First-principles data

Calculations on a V_{Bi} center in Bi2 Dy1 I1 O4 in P4/mmm with r2SCAN with HSE06 band edges (remark: further charges may be stable) yield a luminescence band width at room temperature for capture of an electron by the defect with charge -2 of 0.57 eV.
With r2SCAN shifted to the HSE06 gap, we obtain for Cd4 F6 O1 in P42/nmc a direct-transition absorption onset at α = 1 × 10⁴ cm⁻¹ of 3.78 eV, a computed absorption onset relative to the band gap of 0.08 eV, a direct-transition absorption onset at α = 10 × 10⁴ cm⁻¹ of 5.55 eV, an α_dir(589 nm) of 0.00 per μm and an ideal solar cell efficiency η (thickness L = 0.5 μm, direct absorption) of 0.3 %.
With r2SCAN, we obtain for Cs4 Ir1 O4 in C2/m a K/G of 2.24, a longitudinal wave speed c_L of 2.73 km s⁻¹, a transverse speed of sound of 1.44 km s⁻¹, a mean sound velocity v_m of 1.61 km s⁻¹, a T_Debye of 165 K and a minimum lattice thermal conductivity of 0.37 W/(m K).
Calculations on Ba2HfSe4 in P21/m with r2SCAN+rVV10 yield a band gap pressure coefficient of -76.9 meV/GPa, a computed band-gap deformation potential dE_g/d ln V of 2.22 eV, a computed volume deformation potential of the minimum direct band gap of 2.22 eV and a B of 28.9 GPa.
Calculations on Co1 Ni1 Ta1 in Cmcm with r2SCAN+rVV10 yield a DOS within ~0.2 eV of E_F of 0.710 states/eV per atom.
Calculations on Si2 Ta2 Zr1 in P4/mbm with PBEsol yield a DOS within ~0.2 eV of E_F of 0.246 states/eV per atom, a modulus of rigidity (Hill average) of 123.5 GPa, a VRH-averaged elastic modulus E of 305.6 GPa, an elastic tensor component C11 of 377.0 GPa, an elastic tensor component C12 of 87.83 GPa and an elastic tensor component C13 of 127.4 GPa.
With r2SCAN, we obtain for Be2Sn2P3As in C2 (+2.4% biaxial strain in the (001) plane) a V/N of 21 Å³/atom.
Calculations on a (100)-oriented surface of Al3 Ga1 In1 P5 in Imm2 (7.8 Å film) with r2SCAN yield a surface IP of 5.7 eV.
With r2SCAN, we obtain for Mg6IrIn2 in P-62m a wavelength of the dip in R(λ) of 510 nm and a reflectance at the dip of 64 %.
With r2SCAN, we obtain for LaScNi2Ga2 in P-3m1 a shear elastic modulus of 17.9 GPa, an elastic modulus of 50.5 GPa, a Poisson's ratio (μ) of 0.41, a density of 6.64 g/cm3, a B of 90.8 GPa and an A_U of 7.6.
Calculations on Co1 In4 Y1 in Cmcm with r2SCAN yield a 4d-projected electron count per Y site in the occupied bands of 2.1, a centroid of the occupied Y 4d PDOS (E_F = 0) of -2.23 eV, a 3d-projected electron count per Co site in the occupied bands of 8.0, a centroid of the occupied Co 3d PDOS (E_F = 0) of -1.54 eV, a 5s-projected electron count per In site in the occupied bands of 1.1 and a centroid of the occupied In 5s PDOS (E_F = 0) of -5.77 eV.
Calculations on manganese selenate (MnSeO4) in Pnma with r2SCAN+U and HSE06 yield a clamped-ion dielectric permittivity ε(∞) of 3.05, an ionic dielectric constant of 6.26, a real part of the refractive index of 1.75, a birefringence Δn of 0.025, a sub-gap reflectivity R of 0.074 and an electronic polarizability of 7.89 Å³ per formula unit.
With PET-MAD-S 1.6 (machine-learned potential), we obtain for Sn2Pb3Si3 in Amm2 (-0.75% biaxial strain in the (001) plane) a V/N of 31 Å³/atom.
With r2SCAN+rVV10 shifted to the HSE06 gap, we obtain for Ce2 K3 Se6 Ti1 in C2/m a computed absorption onset relative to the band gap of 0.11 eV, a direct-transition absorption onset at α = 10 × 10⁴ cm⁻¹ of 4.12 eV, an α_dir(589 nm) of 0.00 per μm and an ideal solar cell efficiency η (thickness L = 0.5 μm, direct absorption) of 12.2 %.
With r2SCAN+rVV10, we obtain for F substituting for O in a sheet of NiO2 (1 in 24) (remark: doubtful) an E_vac − E_CBM of 7.3 eV.
Calculations on a Ge_{Zn} center in Cd1 Ge2 P4 Zn1 in I-4 with r2SCAN with HSE06 band edges yield a luminescence band width at room temperature for capture of an electron by the defect with charge +2 of 0.26 eV.
Calculations on Ag4 Ca1 La1 Mg2 in R-3m with r2SCAN+D3(BJ)+SOC yield a DOS within ~0.4 eV of E_F of 0.542 states/eV per atom.
Calculations on MnPd2Pb in Fm-3m (+2.4% biaxial strain in the (001) plane) with PBEsol+DMFT yield a computed E_gap of 0.0 eV.
Calculations on At1 La6 O12 in R-3 with HSE06 yield a magnitude of the largest O magnetic moment within atomic spheres of 0.14 μ_B.
Calculations on Nb2 Ta9 in C2/m with r2SCAN yield a N(E_F) of 1.26 per eV per atom.
Calculations on KV2IO8 in C2/m with r2SCAN yield a V–O nearest-neighbor distance of 1.61 angstrom, an I–O nearest-neighbor distance of 2.05 angstrom and a K–O nearest-neighbor distance of 2.82 angstrom.
Calculations on CoNi3Ir2 in Fddd with r2SCAN yield a 3d-projected electron count per Co site in the occupied bands of 7.7, a centroid of the occupied Co 3d PDOS (E_F = 0) of -2.80 eV, a 3d-projected electron count per Ni site in the occupied bands of 8.7, a centroid of the occupied Ni 3d PDOS (E_F = 0) of -2.28 eV, a 5d-projected electron count per Ir site in the occupied bands of 8.0 and a centroid of the occupied Ir 5d PDOS (E_F = 0) of -3.64 eV.
With r2SCAN+rVV10, we obtain for HgPoI in C2/m a valence band DOS mass of 0.92 m0, an effective valence band density of states (300 K) of 2.2e+19 per cm³ and a valence-band separation E_v1 − E_v2 of 0.73 eV.
With r2SCAN+U, we obtain for Ba3 Cr2 Np1 O9 in P-3m1 a formation energy from the elements of -3.0 eV/atom.
Calculations on tetragonal MgSb2O6 (001)/monoclinic BiVO4 (11-1) with r2SCAN+rVV10 with HSE06 band edges yield a VBM of MgSb2O6 relative to BiVO4 of -0.742 eV and a CBM of MgSb2O6 relative to BiVO4 of -0.609 eV.
With SOGGA, we obtain for Ca2 Na1 O1 P1 in P4/mmm a reciprocal of the direction-averaged inverse hole effective mass of 0.216 m0, a modulus of rigidity (Hill average) of 51.07 GPa, a VRH-averaged elastic modulus E of 121.9 GPa, an elastic tensor component C11 of 148.1 GPa and an elastic tensor component C12 of 39.52 GPa.
Calculations on C6 Pb1 Si5 in P-4m2 with r2SCAN yield a density of 5.079 g/cm3, a mean nearest-neighbour distance of 1.925 angstrom, an a-axis length of 3.173 angstrom, a c lattice constant of 13.63 angstrom and an average of the 4 shortest interatomic distances from the Pb site of 2.208 angstrom.
Calculations on Ga2 Sr3 in C2/c with r2SCAN yield a V_zz at the Ga nucleus of -4.63 ×10²¹ V/m², an asymmetry parameter η of the Ga EFG tensor of 0.57, a magnitude of C_Q(Ga) of 19.1 MHz and a highest zero-field quadrupole resonance frequency of the Ga nuclei of 10.1 MHz.
Calculations on Al1 In1 N2 in Pmc21 (at 300 K) with r2SCAN yield a cutoff frequency for 50% of the phonon heat transport of 77 1/cm and a cutoff frequency for 90% of the phonon heat transport of 232 1/cm.
Calculations on a tetragonal CuInSe2 (110)/tetragonal MgGeAs2 (110) junction with r2SCAN+rVV10 yield an interfacial separation energy per unit area of 1.33 J/m^2, a smallest atom-to-atom distance between the two slabs of 2.35 angstrom and a potential step due to the interface dipole of 0.13 eV.
With r2SCAN+rVV10, we obtain for C14H18CoN12O8 in P-1 a formation energy from the elements of -0.3 eV/atom.
With r2SCAN, we obtain for Ga2 O4 Pb1 in Ama2 a formation energy from the elements of -1.8 eV/atom.